First-principles data

Ti4Hg2ON (space group P-3m1) by the Boltzmann equation for a metal (on r²SCAN's electron-phonon coupling, with PBEsol's spin-orbit correction) -> electron λ$_{mfp}$ (300 K, r2SCAN, any SOC correction applied) 6.5 nm, phonon contribution to the electrical resistivity at 300 K 33.96 μΩ·cm, electrical resistivity of a square nanowire 8 nm wide at 300 K (r2SCAN, with any SOC correction) 43.5 μΩ·cm, τ$_{Drude}$ (300 K, r2SCAN, SOC-corrected where applicable) 13.6 fs, r2SCAN electrical resistivity anisotropy ratio (max/min, including any SOC correction) 2.29, r2SCAN electron-phonon resistivity at 300 K in the lowest-resistivity direction, including any SOC correction 27.58 μΩ·cm
Ti$_{4}$CN (space group P2$_{1}$/c) by phonons alone in r²SCAN, at 300 K -> electron λ$_{mfp}$ (300 K, r2SCAN, any SOC correction applied) 5.0 nm, ρ$_{ph}$(300 K) from r2SCAN with any SOC correction 29.86 μΩ·cm
YAg6Zn6 (space group Immm) by phonons alone in r²SCAN, at 300 K -> electron λ$_{mfp}$ (300 K, r2SCAN, any SOC correction applied) 8.5 nm, ρ$_{ph}$(300 K) from r2SCAN with any SOC correction 18.77 μΩ·cm